DFT results

Ag2ZnSiSTe3 in Cm; GGA-PBEsol; cell volume (Z = 2): 425.1 Å³; volume per atom: 26.57 Å³
Ag8PdIn7Te8Se8 in C2; r2SCAN+rVV10; cell volume: 1894 Å³; number of atoms in the cell: 64
C4H6O2Te2 in P-1; r2SCAN+rVV10; cell volume (28 atoms): 362.5 Å³
Eu2Au4ZnGaIn2 in C222; HSE; cell volume: 465.1 Å³; number of atoms in the cell: 20
Zr6NiBi2 in P-62m; r²SCAN; cell volume (Z = 1): 199.4 Å³
Tl3ClBr2 in Immm; PET-OMAD-S (machine-learned potential); cell volume (Z = 2): 408.3 Å³; volume per atom: 34.03 Å³
CsScAu2Sb2 in P63/mmc; r²SCAN; cell volume: 350.3 Å³; number of formula units Z: 2
Ir2AlGa in Fm-3m; HSEsol; cell volume (16 atoms): 212.4 Å³